Simulation summary

Compound, Space group, Method, Result
RhAu2Bi8, C2/m, r²SCAN+rVV10, Rh 4d orbital occupancy per atom 8.5; Rh 4d-band center vs. EF (occupied states) -2.47 eV; Au 5d orbital occupancy per atom 9.7; Au 5d-band center vs. EF (occupied states) -4.63 eV; Bi 6s orbital occupancy per atom 1.9; Bi 6s-band center vs. EF (occupied states) -10.95 eV
Y2MgIn, P4/mmm, r2SCAN, density of states at the Fermi level 0.78 per eV per atom
Ga6Zr2Sc, P6/mmm, PBEsol, calculated band-gap energy 0.0 eV
Ag2BaGeS4, I-42m, HSE06 + SOC, undoped electrical conductivity over relaxation time at 900 K 0.00010 ×10¹⁸ per Ω m s